Simulation summary

Formula  Symmetry  Functional  Plasma frequency [eV]  rms band velocity at the Fermi level [×10⁵ m/s]  Bulk resistivity × electron mean free path [×10⁻¹⁶ Ω m²]  Minimum plasma frequency [eV]  Largest intraband plasma frequency [eV]  Resistivity–mean free path product along the best axis [×10⁻¹⁶ Ω m²]
tetragonal ZrZn$_2$In  P4/mmm, No. 123  r²SCAN  4.79  6.96  16.5  4.65  5.04  13.9
triclinic NbPd$_4$Cu$_5$  P$\bar{1}$, No. 2  r²SCAN  3.46  3.63  16.2  2.96  4.08  11.9